Calculated properties

NiCuZn2 (Pmmm)
functional: r²SCAN
unit-cell volume (4 atoms): 48.03 Å³

S2SeZn3 (Imm2, No. 44)
functional: HISS
unit-cell volume (Z = 2): 246.8 Å³
volume per atom: 20.57 Å³

Co2MnNiRu4 (Amm2, No. 38)
functional: r²SCAN
remark: doubtful
unit-cell volume (Z = 2): 198.9 Å³

Sn4SSe2Te (Cmmm)
functional: GGA-PBEsol
unit-cell volume (16 atoms): 426.7 Å³
volume per atom: 26.67 Å³